First-principles data

Compound; Symmetry; Case; Method; Remark; Best focus (BF) difference between two pitches on the photomask [nm]; Thickness for OD 3 at 193 nm [nm]; Contrast for dense lines and spaces on the mask [%]; Optical constant n of the film at a wavelength of 193 nm; Extinction coefficient κ of the film at a wavelength of 193 nm
orthorhombic Dy3Ga4; Immm; gap: HSE06; an index that was given by hand; with an index that was given by hand; 15.6; 81; 95.0; 0.88; 1.40